Simulation summary

| Crystal | Symmetry | Functional | Result |
|---|---|---|---|
| AuInGa2 | R3m | r2SCAN meta-GGA | DOS at the Fermi level (SOC included) 0.33 per eV per atom |
| CaIrPdY | F-43m | r2SCAN meta-GGA | DOS at the Fermi level (SOC included) 0.13 per eV per atom |
| AlIrRh2 | I4/mmm | r2SCAN meta-GGA | DOS at the Fermi level (SOC included) 0.42 per eV per atom; atomisation energy per atom including spin-orbit effects 5.63 eV atom⁻¹ |
| Hf2PtSi2 | P4/mbm | r2SCAN meta-GGA | DOS at the Fermi level (SOC included) 0.44 per eV per atom; atomisation energy per atom including spin-orbit effects 6.28 eV atom⁻¹ |
| La2MgNi3Sn4 | P-4m2 | r2SCAN meta-GGA | DOS at the Fermi level (SOC included) 0.47 per eV per atom |
| BiC2Ti4Zn | P-6m2 | r2SCAN meta-GGA | DOS at the Fermi level (SOC included) 0.53 per eV per atom |
| Am3BiO14Ru4 | R-3m | r2SCAN meta-GGA | DOS at the Fermi level (SOC included) 0.36 per eV per atom |
| La10Sb3Te3 | P-62m | r2SCAN+rVV10 | DOS at the Fermi level (SOC included) 0.70 per eV per atom |
| BaF12Fr2Zn3 | R-3m | r2SCAN meta-GGA | DOS at the Fermi level (SOC included) 0.25 per eV per atom |
| CoMg3Rh2Sn3 | P-62m | r2SCAN meta-GGA | DOS at the Fermi level (SOC included) 0.43 per eV per atom |
| B2CaLaNi2Pt6 | Cmmm | r2SCAN meta-GGA | DOS at the Fermi level (SOC included) 0.49 per eV per atom; atomisation energy per atom including spin-orbit effects 5.51 eV atom⁻¹ |
| BaIn2Sn8 | C2/m | r2SCAN meta-GGA | DOS at the Fermi level (SOC included) 0.42 per eV per atom |
| Mn4Pd4Pt5 | I4/m | r2SCAN meta-GGA | DOS at the Fermi level (SOC included) 0.57 per eV per atom |
| IrLaMg3 | P2_1/m | r2SCAN meta-GGA | DOS at the Fermi level (SOC included) 0.50 per eV per atom; atomisation energy per atom including spin-orbit effects 3.44 eV atom⁻¹ |
| AlPtRh | Pnma | r2SCAN meta-GGA | DOS at the Fermi level (SOC included) 0.63 per eV per atom; atomisation energy per atom including spin-orbit effects 5.49 eV atom⁻¹ |
| BaCu2Sb2 | C2/m | r2SCAN meta-GGA | DOS at the Fermi level (SOC included) 0.25 per eV per atom |
| Au2CaSn2 | C2/m | r2SCAN meta-GGA | DOS at the Fermi level (SOC included) 0.35 per eV per atom |
| AsTe | P-3m1 | r2SCAN+rVV10 | DOS at the Fermi level (SOC included) 0.03 per eV per atom |
| Ca5Ir19P12 | P-62m | r2SCAN meta-GGA | DOS at the Fermi level (SOC included) 0.28 per eV per atom; atomisation energy per atom including spin-orbit effects 5.56 eV atom⁻¹ |
| Ce2N4TaU | P2/m | r2SCAN meta-GGA | DOS at the Fermi level (SOC included) 0.79 per eV per atom |
| FeV14W | Cmmm | r2SCAN meta-GGA | DOS at the Fermi level (SOC included) 1.24 per eV per atom; atomisation energy per atom including spin-orbit effects 4.84 eV atom⁻¹ |
| AsCHfNb | P-6m2 | r2SCAN meta-GGA | DOS at the Fermi level (SOC included) 0.20 per eV per atom |
| Ni3Ir | C2/m | r2SCAN meta-GGA | DOS at the Fermi level (SOC included) 1.02 per eV per atom; atomisation energy per atom including spin-orbit effects 5.02 eV atom⁻¹ |
| Sc3AuN | Pm-3m | r2SCAN meta-GGA | DOS at the Fermi level (SOC included) 1.21 per eV per atom |